Within DFT-HSE06, a (112̄0)-oriented surface of Au₂KTe₂Tl (#164) (11.6 Å slab) is found to have a surface IP of 4.8 eV.

Within r2SCAN with HSE06 band edges, Fᵢ in F₆HfLi₂ (#162) (under the most favorable growth conditions for the defect) is found to have a formation energy (charge 0, Fermi level at VBM) of 2.40 eV and a formation energy (charge -1, Fermi level at VBM) of 5.21 eV.